Calculations on Cs2SnCl2At2 (I4/mmm) with PBEsol yield a m$_{h}$* (harmonic average over directions) of 0.260 m₀, an arithmetic mean of the Voigt and Reuss shear moduli of 4.27 GPa, a VRH Young's modulus of 11.68 GPa, an elastic tensor component C$_{11}$ of 37.58 GPa and an elastic tensor component C$_{12}$ of 9.88 GPa.
With r2SCAN, we obtain for ZrRhAs (F-43m) a K/G of 2.51, a compressional wave velocity of 5.54 km/s, a shear sound velocity of 2.82 km/s, a v$_{m}$ of 3.16 km/s, a Debye temperature T$_{D}$ of 355 K and a minimum lattice thermal conductivity of 0.88 W/m·K.
Calculations on the (201) surface of Ba7Ir6O19 (C2/m) (ending in BaO over Ir) with r2SCAN yield a γ$_{surf}$ of 1.0 J/m².
Calculations on a holmium atom occupying a zinc lattice site in brannerite-type ZnV$_{2}$O$_{6}$ with r2SCAN with HSE06 band edges (remark: further charges may be stable; 4f levels left out) yield a (+/0) level relative to the valence band maximum of 2.82 eV and a (+/0) level's depth below the conduction band minimum of 0.99 eV.
With r2SCAN, we obtain for hexagonal Cr$_{4}$GaC$_{2}$P (P-6m2) a B$_{0}$ of 139 GPa.
With r2SCAN+rVV10, we obtain for orthorhombic Mg$_{2}$CdTeSe$_{2}$ (Cmc2$_{1}$) a P$_{sp}$ of 49.0 μC cm⁻², an upper limit of the energy barrier to polarisation reversal of 92.9 meV per atom, a polar well depth ΔE per atom (upper bound) of 92.9 meV per atom, an upper bound on the ideal switching field of 27.1 MV/cm and a total-energy difference E(nonpolar reference) − E(polar) of 92.9 meV per atom.
Calculations on trigonal Sb$_{4}$AsTe$_{7}$ (P-3m1) with r2SCAN+rVV10 yield a bandwidth of hyperbolic dispersion of 0.00 eV and an average interband dielectric loss factor ε″ over the 800–2500 nm band of 60.
Calculations on CuMn7(PO4)12 (P1) with r2SCAN+U yield a number of electrons in occupied 3d states per Cu atom of 8.9, an occupied Cu 3d band center relative to the Fermi level of -4.86 eV, a number of electrons in occupied 3d states per Mn atom of 4.7, an occupied Mn 3d band center relative to the Fermi level of -4.27 eV, a number of electrons in occupied 3p states per P atom of 1.0 and an occupied P 3p band center relative to the Fermi level of -5.13 eV.
With r2SCAN, we obtain for tetragonal Fe$_{2}$Rh$_{3}$ (I4/mmm) an intensity reflection coefficient at 450 nm of 58 %, an intensity reflection coefficient at 550 nm of 58 %, an intensity reflection coefficient at 633 nm of 60 % and an intensity reflection coefficient at 650 nm of 61 %.
Calculations on orthorhombic C$_{5}$H$_{9}$N$_{2}$O$_{8}$Y (C222$_{1}$) with r2SCAN+rVV10 and r2SCAN yield a Fröhlich electron-phonon coupling parameter for holes of 10.8 and an average LO phonon energy of 46 meV.
With r2SCAN, we obtain for tetragonal V$_{5}$W$_{4}$Cr (P4/mmm) a logarithmic derivative of the magnetic moment with respect to volume of 7.38 and a B of 222 GPa.
With r2SCAN+rVV10, we obtain for triclinic C$_{12}$H$_{8}$CdN$_{2}$O$_{3}$S$_{2}$ (P-1) an elastic stiffness C24 of 2.2 GPa, an elastic stiffness C25 of 0.5 GPa, an elastic stiffness C26 of 0.2 GPa, an elastic stiffness C34 of -7.2 GPa, an elastic stiffness C35 of 1.4 GPa and an elastic stiffness C36 of -0.2 GPa.
With r2SCAN, we obtain for Ge₂Pt₂Tb (P4/nmm) a crystal density of 12.5 g/cm^3.
With PBEsol+DMFT, we obtain for Cu6SiO8 (Fm-3m) (at 6 GPa) a largest lasting magnetic moment of any d shell in the paramagnetic regime of 0.787 Bohr magnetons and a largest instantaneous d-shell moment m$_{inst}$ of 0.918 Bohr magnetons.
Calculations on monoclinic Sc$_{2}$Mn$_{3}$Al (C2) with r2SCAN yield a G of 58.6 GPa, an elastic modulus of 138 GPa, a Poisson's ratio σ of 0.18, a crystal density of 4.42 g/cm^3, a B of 70.8 GPa and a universal anisotropy index (5G_V/G$_{R}$ + K$_{V}$/K$_{R}$ − 6) of 0.17.
Calculations on hexagonal Mg$_{3}$IrSn$_{3}$ (P6$_{3}$/mmc) with r2SCAN yield an intensity reflection coefficient at 450 nm of 60 %, an intensity reflection coefficient at 550 nm of 64 %, an intensity reflection coefficient at 633 nm of 69 % and an intensity reflection coefficient at 650 nm of 69 %.